Computed values

When the (01-12) surface of NaMn(CN)3 (R-3) (ending in N over NaC) is calculated with r2SCAN, the Δz of surface N (positive away from the slab center) is 0.12 angstrom. When a (0 0 1)-oriented YIrO4 surface (P2_1/c, monoclinic) (outermost layer O, subsurface Y) is calculated with r2SCAN, the Δz of surface O (positive away from the slab center) is -0.07 angstrom. We ran r2SCAN+rVV10 on the (1 0 1) surface of strontium bromide (SrBr2) (Pnma, orthorhombic) (outermost layer a half-occupied layer of Br, subsurface Sr) and found that its Δz of surface Br (positive away from the slab center) is 0.32 angstrom. When a (1 1 0)-oriented Sc2FeZnC surface (P4/mmm, tetragonal) (outermost layer a half-occupied layer of Sc, subsurface FeZnC) is calculated with r2SCAN, the Δz of surface Sc (positive away from the slab center) is -0.13 angstrom.